First-principles data

cubic ZrO2 by MACE-MPA-0 (machine-learned potential) => unit cell volume 137.2 Å³, number of atoms in the cell 12, volume per atom 11.44 Å³
Ni4CsAs2 (Cmmm) by r²SCAN => unit cell volume 259.3 Å³, number of atoms in the cell 14
Mg4HgS5 (Cmc21) by HSE06 => volume of the unit cell 932.0 Å³, number of formula units Z 4
TiZrGe2O8 (Immm) by r²SCAN+D3(BJ)-ATM => cell volume V 251.0 Å³, number of formula units Z 2
Al4BaSe7 (Pc) by LDA => volume of the unit cell 597.8 Å³, number of formula units Z 2, volume per atom 24.91 Å³
IrCsS2 (R-3m) by r²SCAN => unit cell volume (hexagonal axes, Z = 3) 268.9 Å³, volume per atom 22.41 Å³
Ni6PtCo2Cu5 (Cm) by r²SCAN => cell volume V (Z = 2) 317.5 Å³, volume per atom 11.34 Å³
MgCu2SiO4 (P-3m1) by SevenNet-0 (machine-learned potential) => unit-cell volume (8 atoms) 87.11 Å³
Sc2Ru (P4/mmm) by PET-OMAD-S (machine-learned potential) => cell volume 112.5 Å³, number of formula units Z 2
S (Pm-3m) by rSCAN => unit cell volume 16.94 Å³, number of atoms in the cell 1, volume per atom 16.94 Å³
CaCl2 (Fm-3m) by revPBE => unit-cell volume (12 atoms) 321.4 Å³
Ga2Zn6Sr (P4/mmm) by r²SCAN => unit cell volume (Z = 1) 156.7 Å³, volume per atom 17.41 Å³
Al4Fe2Sc (I4/mmm) by revTPSS => unit cell volume (Z = 2) 201.3 Å³, volume per atom 14.38 Å³
TcMg2Sc3 (Cmmm) by r²SCAN => unit cell volume 509.5 Å³, number of formula units Z 4
TiVO4 (I-4m2) by MACE-MPA-0 (machine-learned potential) => volume of the conventional unit cell 139.5 Å³, number of atoms in the cell 12, volume per atom 11.62 Å³
Pt2Ir2Ba4C3N (Fmmm) by GGA-PBEsol => volume of the unit cell 1013 Å³, number of formula units Z 4
La4As (Pm-3m) by LAK => unit cell volume 211.2 Å³, number of formula units Z 1
Tl2CaI4 (C2/m) by SevenNet-l3i5 (machine-learned potential) => volume of the unit cell 606.3 Å³, number of formula units Z 2, volume per atom 43.31 Å³
Ga3ScZn2O8 (R-3m) by PBEsol+U => volume of the conventional unit cell (hexagonal axes) 439.0 Å³, number of formula units Z 3
TiWO4 (Cmmm) by GGA-PBE => unit-cell volume 132.8 Å³, number of formula units Z 2, volume per atom 11.07 Å³
AlIn3Cd2O8 (R-3m) by GGA-PBEsol => volume of the conventional unit cell (hexagonal axes) 544.4 Å³, number of formula units Z 3, volume per atom 12.96 Å³
In8AuCuMn2 (P422) by GGA-PBE => cell volume V (Z = 1) 256.5 Å³
MgMnSe2 (P-4m2) by LDA => unit cell volume 96.07 Å³, number of formula units Z 1
c-HfO2 by MS2 => unit-cell volume (Z = 4) 128.6 Å³, volume per atom 10.72 Å³
Mo2S3 (P21/m) by r²SCAN+rVV10 => unit cell volume (Z = 2) 164.7 Å³, volume per atom 16.47 Å³
IrCoY7Te2 (Cm) by GGA-PBEsol => conventional cell volume 561.1 Å³, number of formula units Z 2
Zn3MgO4 (Cmmm) by PET-MAD-S 1.6 (machine-learned potential) => cell volume V (16 atoms) 153.9 Å³
SnCdO2 (P4mm) by optB88-vdW => unit cell volume 72.32 Å³, number of atoms in the cell 4, volume per atom 18.08 Å³
RuMnAs (P63/mmc) by r²SCAN => unit-cell volume (Z = 2) 85.80 Å³
NbSr2O3N (P21) by r²SCANh => conventional cell volume 206.5 Å³, number of formula units Z 2, volume per atom 14.75 Å³
Sn2Ni4Pr (I4/mcm) by r²SCAN => unit-cell volume (Z = 4) 463.1 Å³
Si2CGe (R3m) by RPBE+D3 => unit cell volume (hexagonal axes, 12 atoms) 185.3 Å³, volume per atom 15.44 Å³